Calculated properties

| Formula | Symmetry | System | Method | Result |
|---|---|---|---|---|
| GeSiO4 | P3121 | interstitial O | r2SCAN with HSE06 band edges | (+/0) charge transition level above the VBM 1.46 eV; (+/0) charge transition level below the CBM 5.04 eV; (0/−) charge transition level above the VBM 3.59 eV; (0/−) charge transition level below the CBM 2.92 eV; (−/2−) charge transition level above the VBM 4.14 eV; (−/2−) charge transition level below the CBM 2.36 eV |
| Li₃TaO₄ (lithium orthotantalate) | P2/c, #13 | electrons in the conduction band | r2SCAN + spin-orbit coupling | S (900 K, doping 1e+18 cm⁻³) -791 uV/K; S (900 K, doping 1e+19 cm⁻³) -593 uV/K; S (900 K, doping 1e+20 cm⁻³) -395 uV/K; S (900 K, doping 1e+21 cm⁻³) -203 uV/K |
| MnNiIr₂ | I4̄m2, #119 | - | r2SCAN | average partial charge on manganese by Bader partitioning 0.92 e; average partial charge on nickel by Bader partitioning 0.13 e; average partial charge on iridium by Bader partitioning -0.53 e |
| SnHgZn₂Te₂Se₂ | P1, #1 | - | r2SCAN | V/N 29 A^3/atom |
| SrPd2Ag10 | Fmmm | - | r2SCAN | formation energy from the elements -0.1 eV/atom |
| In₂BiSe (110) | P4/mmm, #123 | - | r2SCAN+rVV10 | γ_surf 0.3 J/m2 |
| Hg₂GeSe₄ | I4̄, #82 | mobile holes (h⁺) | HSE06 + spin-orbit coupling | S (300 K, doping 1e+18 cm⁻³) 451 uV/K; S (300 K, doping 1e+19 cm⁻³) 270 uV/K; S (300 K, doping 1e+20 cm⁻³) 131 uV/K; S (300 K, doping 1e+21 cm⁻³) 57 uV/K |
| Pa2H2SeS | P-3m1 | - | r2SCAN | reflectance at 450 nm 23 %; reflectance at 550 nm 28 %; reflectance at 633 nm 36 %; reflectance at 650 nm 40 % |